formula; space group; theory; remark; result
CSi4; I-4m2, tetragonal; LDA; -; "cell volume V (Z = 4) 308.5 Å³; volume per atom 15.43 Å³"
La2GaBO6; Fm-3m, cubic; MACE-MPA-0 (machine-learned potential); -; "unit cell volume 427.8 Å³; number of atoms in the cell 40; volume per atom 10.70 Å³"
Hf4Zr2GaBi2; Amm2, orthorhombic; PBEsol; -; unit-cell volume (Z = 2) 389.2 Å³
BaCuSF; P4/nmm; r2SCAN; -; volume of the conventional unit cell (Z = 2) 151.9 Å³
LaTaP2Br2; R-3m; rev-vdW-DF2; doubtful: it relaxed to a cell whose proportions differ from the given one's by over 8%; "conventional cell volume (hexagonal axes) 429.2 Å³; number of formula units Z 3"
Cs2MgPd3Tl4; R-3m, rhombohedral; r2SCAN; -; "volume of the conventional unit cell (hexagonal axes) 912.3 Å³; number of atoms in the cell 30"
Ag2SrSnSe4; I-42m, tetragonal; PBEsol; -; "unit cell volume 415.5 Å³; number of atoms in the cell 16"
BeCl2; I-42d, tetragonal; r2SCAN+U; -; "volume of the conventional unit cell 251.0 Å³; number of formula units Z 4"
Rb3Cd4F12; Im-3m, cubic; r2SCAN; -; "conventional cell volume 664.2 Å³; number of formula units Z 2"
ScNi4Pt; F-43m, cubic; r2SCAN; -; "unit-cell volume 302.2 Å³; number of atoms in the cell 24; volume per atom 12.59 Å³"
RbKC2; P-1, triclinic; r2SCAN; -; "volume of the conventional unit cell (16 atoms) 441.1 Å³; volume per atom 27.57 Å³"
Ti6Ga2C; P4/mmm; PET-OMat-S (machine-learned potential); -; unit cell volume (9 atoms) 137.3 Å³
Cd2SeTe; P3m1, trigonal; PBE; -; "unit cell volume 132.5 Å³; number of atoms in the cell 4"
Ir2PtNiAl2; P4mm, tetragonal; HSE06; -; "unit cell volume 79.10 Å³; number of formula units Z 1"
LiSc4Ir2; R-3m, rhombohedral; HISS; doubtful: it relaxed to a cell whose proportions differ from the given one's by over 8%; "unit cell volume (hexagonal axes) 402.5 Å³; number of formula units Z 3; volume per atom 19.17 Å³"
Au4In7Sb; R3m; SevenNet-0 (machine-learned potential); -; "cell volume V (hexagonal axes) 908.5 Å³; number of formula units Z 3; volume per atom 25.24 Å³"
BaHo2CoO5; Pnma, orthorhombic; r2SCAN+U; -; unit-cell volume (36 atoms) 489.2 Å³
NbSn2S6; P-3m1, trigonal; rev-vdW-DF2; -; "cell volume (Z = 1) 194.5 Å³; volume per atom 21.62 Å³"
CrFe3As3; C2/m, monoclinic; r2SCAN+rVV10; -; conventional cell volume (140 atoms) 2099 Å³
Sc3Al2N5; C2/m, monoclinic; PBEsol; -; "cell volume 202.4 Å³; number of formula units Z 2; volume per atom 10.12 Å³"
Mo4CP2; Pbam, orthorhombic; r2SCAN; -; unit-cell volume (14 atoms) 191.0 Å³
MgMnHg2; Fm-3m; r2SCAN; -; "unit cell volume 307.5 Å³; number of formula units Z 4"
AgCuAl; P3m1, trigonal; EAM (force field); -; volume of the unit cell (Z = 1) 46.09 Å³
ScPdAl5; P4/mmm, tetragonal; PBEsol; -; "unit-cell volume (Z = 1) 118.7 Å³; volume per atom 16.96 Å³"